F1 H1 Na2 (space group P4/mmm, tetragonal) was studied in PBE, where its unit-cell volume (4 atoms) equals 54.21 Å³ and its volume per atom equals 13.55 Å³. Al2 Cu2 Se1 Te3 (space group C2, monoclinic) was studied in r2SCAN+rVV10, where its unit-cell volume equals 408.5 Å³ and its number of formula units Z equals 2. Within PBEsol, As1 Ba1 Bi1 Ca1 Cd1 (space group Cmc2_1, orthorhombic) is found to have a unit-cell volume (20 atoms) of 611.6 Å³. alpha-Bi2O3 (space group P21/c) was studied in r2SCAN+rVV10, where its unit-cell volume (20 atoms) equals 325.2 Å³. Ti5Cr (space group P-1) was studied in PBEsol, where its unit-cell volume (Z = 1) equals 93.73 Å³. Within r2SCAN, TaCu6Al5 intermetallic (space group Cmmm, orthorhombic) is found to have a unit-cell volume of 320.9 Å³ and a number of formula units Z of 2. C5H5AgO4 (space group C2/c) was studied in r2SCAN+rVV10, where its unit-cell volume equals 1190 Å³ and its number of atoms in the cell equals 120. the lanthanum titanium nickel oxide La2TiNiO6 (space group P4/mmm, tetragonal) was studied in CHGNet 0.3.0 (machine-learned potential), where its unit-cell volume (10 atoms) equals 122.1 Å³ and its volume per atom equals 12.21 Å³. Co3 Sb1 Si5 (space group P-3m1, trigonal) was studied in r2SCAN, where its unit-cell volume (Z = 2) equals 257.8 Å³ and its volume per atom equals 14.32 Å³. C2 Hf1 Si1 (space group R3m, rhombohedral) was studied in PET-MAD-S 1.6 (machine-learned potential), where its unit-cell volume (hexagonal axes) equals 157.2 Å³, its number of atoms in the cell equals 12 and its volume per atom equals 13.10 Å³. Within r2SCAN+rVV10, C1 F1 O3 Tl3 (space group P2_1, monoclinic) is found to have a unit-cell volume (Z = 2) of 276.8 Å³. Within r2SCAN, LuPb2 (space group I4/mmm) is found to have a unit-cell volume (6 atoms) of 167.8 Å³ and a volume per atom of 27.97 Å³. Within rVV10, Po1 Se2 (space group C2/m, monoclinic) is found to have a unit-cell volume of 179.0 Å³ and a number of formula units Z of 2. Ti2Sn intermetallic (space group P6_3/mmc, hexagonal) was studied in MACE-MPA-0 (machine-learned potential), where its unit-cell volume (Z = 2) equals 109.2 Å³. Within r2SCAN+rVV10, B2 C4 K1 N1 (space group P1, triclinic) is found to have a unit-cell volume (32 atoms) of 411.2 Å³. Within HSE06, Cl1 F6 Li3 (space group Cm, monoclinic) is found to have a unit-cell volume (Z = 2) of 230.2 Å³.